Te in C2 by PBE -> cell volume V 210.1 Å³, number of atoms in the cell 6
Zn₂TiSnO₆ (zinc titanium tin oxide) in R3 by PBEsol -> cell volume V (hexagonal axes, Z = 3) 321.1 Å³
Ga₃AlP₂Bi₂ in P3m1 by OFR2 -> cell volume V (8 atoms) 202.3 Å³
TiNbN₂ (titanium niobium nitride) in I4₁/amd by MACE-MPA-0 (machine-learned potential) -> cell volume V 163.8 Å³, number of atoms in the cell 16
RbInAs (rubidium indium arsenide) in C2/m by r2SCAN -> cell volume V 401.1 Å³, number of atoms in the cell 12, volume per atom 33.43 Å³
InZrTe (indium zirconium telluride) in P4/nmm by r2SCAN -> cell volume V (6 atoms) 145.9 Å³
B₄Sb₃P in P4̄3m by PBE -> cell volume V (8 atoms) 132.1 Å³
La₂Bi₄O₈BrCl in I4/mmm by PBEsol -> cell volume V 567.2 Å³, number of formula units Z 2
TiAgSi₂ (titanium silver silicide) in P4/nmm by PET-OMat-S (machine-learned potential) -> cell volume V 123.5 Å³, number of atoms in the cell 8
HfTiO₄ (hafnium titanium oxide) in P2/c by PBEsol -> cell volume V 150.7 Å³, number of atoms in the cell 12
CSi₇ in R3m by r2SCAN -> cell volume V (hexagonal axes) 423.7 Å³, number of formula units Z 3
InAlZnO4 in R3m by LDA -> cell volume V (hexagonal axes) 230.5 Å³, number of formula units Z 3
intermetallic CaLaPdGa in F4̄3m by PET-OMat-S (machine-learned potential) -> cell volume V (16 atoms) 396.3 Å³
InAl₆Sb₃As₄ in C2/m by PBEsol -> cell volume V (Z = 2) 582.5 Å³, volume per atom 20.80 Å³
intermetallic PdAu₄Zn in C2/m by r2SCAN -> cell volume V (Z = 2) 197.3 Å³
ZrFe2Si2 in I4/mmm by r2SCAN -> cell volume V (10 atoms) 142.7 Å³
intermetallic LiEuBi in Pnma by r2SCAN -> cell volume V 332.0 Å³, number of formula units Z 4
omega-phase Nb by GFN1-xTB (tight binding) -> cell volume V 59.45 Å³, number of atoms in the cell 3
CsK₂H₂F in Immm by SevenNet-0 (machine-learned potential) -> cell volume V (12 atoms) 308.6 Å³
LaTiN₂ (lanthanum titanium nitride) in P4/nmm by r2SCAN -> cell volume V (Z = 2) 114.9 Å³
PdTe₂ (palladium telluride) in Pa3̄ by PBEsol -> cell volume V (12 atoms) 284.3 Å³
α-Bi₂O₃ by PBEsol -> cell volume V (20 atoms) 324.6 Å³, volume per atom 16.23 Å³
ZrVBr₆ (zirconium vanadium bromide) in P3̄1m by vdW-DF2 -> cell volume V 262.1 Å³, number of atoms in the cell 8, volume per atom 32.77 Å³
TlIn₂SbS₄ in I4̄2m by PBE -> cell volume V 476.3 Å³, number of formula units Z 2, volume per atom 29.77 Å³
InScAl₂N₄ (indium scandium aluminum nitride) in R3̄m by PET-OMAD-S (machine-learned potential) -> cell volume V (hexagonal axes) 241.3 Å³, number of atoms in the cell 24, volume per atom 10.05 Å³
Ba₃P₃O₁₀Cl in Pca2₁ by LDA -> cell volume V 1064 Å³, number of atoms in the cell 68
cubic antiperovskite Ca₃GeO in Pm3̄m by PBEsol -> cell volume V 101.9 Å³, number of atoms in the cell 5, volume per atom 20.37 Å³
intermetallic Ag₄Bi in C2/m by MS-PBEl -> cell volume V 196.1 Å³, number of formula units Z 2, volume per atom 19.61 Å³
Sc2B3N5 in I-4m2 by r2SCAN -> cell volume V 175.0 Å³, number of formula units Z 2
1T-NbSe₂ by optB88-vdW -> cell volume V 67.94 Å³, number of formula units Z 1
Mg₃MoN₄ (magnesium molybdenum nitride) in I4̄2m by HSE06 -> cell volume V 204.6 Å³, number of formula units Z 2
FrUSe₂ (francium uranium selenide) in P6₃/mmc by r2SCAN+rVV10 -> cell volume V 275.7 Å³, number of atoms in the cell 8